| Crystal | Symmetry | Method | Result |
|---|---|---|---|
| SnCuNiCo | P2₁/m | MACE-MPA-0 (machine-learned potential) | cell volume 106.6 Å³; number of atoms in the cell 8; volume per atom 13.32 Å³ |
| Mo₃Ta | Cmmm | SevenNet-l3i5 (machine-learned potential) | cell volume (8 atoms) 131.2 Å³; volume per atom 16.40 Å³ |
| hexagonal diamond Si | - | PBEsol | cell volume (4 atoms) 80.22 Å³ |
| HfCrAsO₆ | P-31c | r2SCAN+U | cell volume (Z = 2) 187.6 Å³; volume per atom 10.42 Å³ |
| Al₃Pd₂Sr | Cmcm | r²SCAN | cell volume 466.6 Å³; number of atoms in the cell 24; volume per atom 19.44 Å³ |
| TiOF | P4/mmm | r2SCAN+D4 | cell volume 31.89 Å³; number of atoms in the cell 3 |
| BiCa₂SbO₆ | R-3 | MACE-MPA-0 (machine-learned potential) | cell volume (hexagonal axes) 435.3 Å³; number of formula units Z 3 |
| FeTbB | Pnma | r²SCAN | cell volume (12 atoms) 186.2 Å³ |
| MoZn₃O₆ | R3 | OFR2 | cell volume (hexagonal axes, 30 atoms) 322.9 Å³ |
| GeIr2Se4 | C2/m | r²SCAN | cell volume (Z = 2) 305.2 Å³ |
| InPt₃Mg₂ | P4/mmm | r2SCAN+rVV10 | cell volume 95.94 Å³; number of atoms in the cell 6 |
| CrMgRbCl₆ | P312 | r²SCAN | cell volume 253.3 Å³; number of atoms in the cell 9 |
| In₂Au₃CuZr₂ | P-4m2 | HSE06 | cell volume (Z = 1) 149.8 Å³ |
| AlBAsSb | R3m | PBE | cell volume (hexagonal axes, 12 atoms) 258.9 Å³ |
| Ag₂Na₃F₄Br | Cm | r²SCAN | cell volume 320.2 Å³; number of formula units Z 2 |
| realgar (As₄S₄) | - | r2SCAN+rVV10 | cell volume (Z = 4) 799.7 Å³ |